formula  space group  case  theory  remark  result
trigonal Ti3TaIn2N2  P3m1  -  DFT (r2SCAN)  -  K0 166 GPa
orthorhombic NbI4  Cmc2_1  missing niobium atom, reservoirs: phases into which the host would decompose  r²SCAN+rVV10 with HSE06 band edges  further charges may be stable  formation energy (EF = Eg/2) 2.35 eV
trigonal In2Ga5AlP8  P3m1  -  GFN1-xTB (tight binding)  -  min. optical phonon freq. at Γ (imag. as negative) 29.68 1/cm
rhombohedral CsLuO2  R-3m  -  DFT-PBEsol  -  min. optical phonon freq. at Γ (imag. as negative) 50.02 1/cm; mean clamped-ion dielectric constant 4.304; isotropic average of the lattice thermal conductivity tensor at 300 K 6.153 W/(m K); lattice thermal conductivity perpendicular to the c axis at 300 K 7.263 W/(m K); κL along the c axis at 300 K 3.933 W/(m K); directionally averaged lattice thermal conductivity at 300 K without isotope scattering 6.154 W/(m K)
WSTe/MoSi2N4 bilayer  -  -  HSE06 with r²SCAN's spin-orbit shift  -  calculated bandgap of MoSi2N4 2.40 eV; calculated bandgap of WSTe 1.65 eV
monoclinic TaSn2S6  C2/m  -  HSE06+D3(BJ)  -  calculated bandgap 0.00 eV
orthorhombic Cu3GeTe4  Pmn2_1  -  r²SCAN+rVV10  -  Vzz at the Ge nucleus -0.50 ×10²¹ V/m²; Ge-site field-gradient asymmetry parameter 0.52; size of the Ge NMR quadrupolar coupling CQ 2.39 MHz; frequency of the uppermost Ge NQR line 0.389 MHz
monoclinic C6H6NNaO3S  P2_1/c  -  r²SCAN+rVV10  -  hole eff. mass (b direction) 2.2 mₑ
monoclinic TlCaVO4  P2_1/m  -  hybrid DFT (HSE06)  -  calculated smallest direct band-gap energy Eg,dir 5.07 eV; calculated E_gap with SO coupling 4.74 eV; calculated spin-orbit-corrected direct band-gap energy 5.03 eV
monoclinic Fe8Co2Ni  C2/m  -  DFT (r2SCAN)  -  elastic stiffness constant C44 124 GPa; elastic stiffness constant C55 124 GPa; elastic stiffness constant C66 125 GPa; elastic stiffness constant C15 20.8 GPa; elastic stiffness constant C25 -0.2 GPa; elastic stiffness constant C35 -21.2 GPa
tetragonal DyCu2Ga2  I4/mmm  -  PBEsol+SOC  -  maximum local spin moment 4.568 μB; largest absolute orbital contribution to an atom's magnetic moment 3.257 μB
monoclinic Na2FeAlO4  P2/m  -  r²SCAN+U  -  electron effective mass 2.40 mₑ